Calculated properties

sanmartinite (ZnWO$_4$) was studied in DFT-r2SCAN, where its conventional cell volume equals 131.8 Å³ and its number of formula units Z equals 2.
Sr$_3$Sc$_2$Cu$_2$O$_5$Se$_2$ (space group I4/mmm) was studied in MACE-MPA-0+D3(BJ) (machine-learned potential), where its conventional cell volume equals 440.4 Å³, its number of formula units Z equals 2 and its volume per atom equals 15.73 Å³.
Mo$_4$Rh$_8$Co$_3$Ir (space group Cm) was studied in MACE-MPA-0 (machine-learned potential), where its conventional cell volume (32 atoms) equals 440.7 Å³ and its volume per atom equals 13.77 Å³.
Within MACE-MPA-0+D3(BJ) (machine-learned potential), CsRbNi$_2$Cl$_6$ (space group P$\bar{6}$m2) is found to have a conventional cell volume of 259.4 Å³ and a number of formula units Z of 1.
CoNi$_7$Si$_2$Ge$_2$ (space group Pm) was studied in PET-OMat-S (machine-learned potential), where its conventional cell volume equals 136.8 Å³ and its number of formula units Z equals 1.
La$_2$Au$_3$ZnIn$_4$ (space group P$\bar{4}$m2) was studied in DFT-r2SCAN, where its conventional cell volume equals 238.8 Å³, its number of atoms in the cell equals 10 and its volume per atom equals 23.88 Å³.
Within r²SCAN+rVV10, As2SeS (space group P21) is found to have a conventional cell volume of 209.4 Å³, a number of atoms in the cell of 8 and a volume per atom of 26.18 Å³.
Within DFT-r2SCAN, Fe$_3$AlC (space group R$\bar{3}$m) is found to have a conventional cell volume (hexagonal axes) of 166.5 Å³ and a number of formula units Z of 3.
CdSc2Te4 (space group Fd-3m) was studied in r²SCAN+rVV10, where its conventional cell volume (56 atoms) equals 1771 Å³.
Ruddlesden-Popper Sr$_2$TiO$_4$ (space group I4/mmm) was studied in DFT-PBE, where its conventional cell volume equals 194.5 Å³, its number of atoms in the cell equals 14 and its volume per atom equals 13.89 Å³.
Cd4Bi (space group P-3m1) was studied in BEEF-vdW, where its conventional cell volume (Z = 1) equals 133.4 Å³.
Within DFT-PBEsol, BaSrIrGa (space group Cm) is found to have a conventional cell volume of 268.4 Å³ and a number of formula units Z of 2.
Within r²SCAN+U+rVV10, KCaCrCl6 (space group P-31c) is found to have a conventional cell volume of 498.1 Å³ and a number of atoms in the cell of 18.
VAgAl$_2$ (space group P4/mmm) was studied in AM05, where its conventional cell volume equals 59.64 Å³ and its number of formula units Z equals 1.
Within r²SCAN+rVV10, Nb$_3$Mo$_3$SnGe (space group R3) is found to have a conventional cell volume (hexagonal axes) of 398.3 Å³ and a number of atoms in the cell of 24.
Within TPSS, half-Heusler LiZnAs is found to have a conventional cell volume of 208.0 Å³ and a number of atoms in the cell of 12.
Ga$_3$Al$_2$PSb$_2$As$_2$ (space group Cm) was studied in DFT-PBEsol, where its conventional cell volume (20 atoms) equals 496.3 Å³ and its volume per atom equals 24.81 Å³.
Within r²SCAN+D3(BJ)-ATM, C10H6As4S4 (space group Fmmm) is found to have a conventional cell volume (Z = 4) of 1603 Å³.
Within DFT-r2SCAN, CaSn$_2$S$_3$ (space group P$\bar{3}$m1) is found to have a conventional cell volume (6 atoms) of 146.8 Å³.
NaLi2Sb (space group Fm-3m) was studied in DFT-r2SCAN, where its conventional cell volume equals 317.0 Å³ and its number of atoms in the cell equals 16.
CaAgPb$_2$ (space group P4/nmm) was studied in DFT (LDA), where its conventional cell volume equals 199.1 Å³ and its number of atoms in the cell equals 8.
Within r²SCAN+rVV10, CaCo$_2$N$_2$ (space group I4/mcm) is found to have a conventional cell volume (Z = 4) of 269.9 Å³.
Co2Al2Si3 (space group P-1) was studied in DFT-r2SCAN, where its conventional cell volume equals 199.5 Å³ and its number of formula units Z equals 2.
Within DFT-HSE06, β-Mn2V2O7 (space group C2/m) is found to have a conventional cell volume (Z = 2) of 283.1 Å³.